Calculated properties

P3221 SiO2(10-10) on F-43m ZnSe(110) was studied in r2SCAN+rVV10, where its shortest nearest-neighbour distance across the interface equals 1.83 angstrom.
Within PBEsol on HSE06 bands + spin-orbit coupling, conduction-band electrons in monoclinic CuBSeS in Cc, No. 9 is found to have a maximum phonon energy of 81 meV.
orthorhombic Y$_3$Si$_4$ in Cmcm, No. 63 was studied in r2SCAN meta-GGA, where its total magnetic moment per atom equals 0.0 μB per atom.
monoclinic RbPuO$_5$P in C2/c, No. 15 was studied in r2SCAN meta-GGA, where its calculated direct gap E$_g$^dir equals 0.94 eV and its calculated SOC-corrected band gap equals 0.78 eV.
Within HSE06 hybrid DFT, chalcopyrite GaAgSe$_2$ (102) (Se-terminated, with Ag$_2$Ga$_2$Se$_2$ beneath, from the bulk band edges) is found to have a surface IP of 6.0 eV.
monoclinic BiLaK$_2$Te$_4$ in P2/m, No. 10 (at 300 K) was studied in r2SCAN+rVV10, where its frequency at 50% cumulative lattice thermal conductivity equals 34 cm-1 and its frequency at 90% cumulative lattice thermal conductivity equals 93 cm-1.
Within r2SCAN meta-GGA, Ac2O2Se in P-3m1 (at 600 K) is found to have a grain-interior phonon thermal conductivity parallel to a at 100 nm grain size of 3.8 W/mK, a grain-interior phonon thermal conductivity parallel to b at 100 nm grain size of 3.8 W/mK and a lattice thermal conductivity along the c axis within a single 100 nm grain of 2.4 W/mK.
C7H5FN2S in P21/c was studied in r2SCAN+rVV10, where its volume per atom equals 10 Å³ per atom.
Within r2SCAN meta-GGA, monoclinic Al$_2$SrSi$_2$O$_8$ in C2/c, No. 15 (at 300 K) is found to have a frequency at 50% cumulative lattice thermal conductivity of 98 cm-1 and a frequency at 90% cumulative lattice thermal conductivity of 520 cm-1.
Within r2SCAN+rVV10 shifted to the HSE06 gap, rhombohedral SrTeO$_3$ in R$\bar{3}$, No. 148 is found to have a n(E ⊥ c) at 589 nm of 1.93 and a refractive index n$_c$ at 589 nm of 1.78.
tetragonal Zn$_2$Ru in I4$_1$/amd, No. 141 was studied in r2SCAN meta-GGA, where its average QTAIM atomic volume of Ru equals 17.0 Å^3 and its average QTAIM atomic volume of Zn equals 12.0 Å^3.
Within r2SCAN meta-GGA, tetragonal Zr$_2$Si (312) in I4/mcm, No. 140 is found to have a surface formation energy of 2.1 J/m^2.
Within r2SCAN meta-GGA, rhombohedral NaScNbP$_3$O$_{12}$ in R3c, No. 161 is found to have a distance to the convex hull of 7 meV/atom, a cohesive energy per atom of 5.87 eV/atom and a mass per unit volume of 3.02 g/cc.
SrCaSi in F-43m was studied in HSE06 hybrid DFT, where its bulk modulus B$_0$ equals 35 GPa.
Within r2SCAN meta-GGA, tetragonal Pt$_9$MnZr$_2$ in P4/mmm, No. 123 is found to have a bulk modulus B$_0$ of 234 GPa.
tetragonal TiZr$_2$HfN in P4/mmm, No. 123 was studied in r2SCAN meta-GGA, where its density of states at the Fermi level equals 0.58 per eV per atom.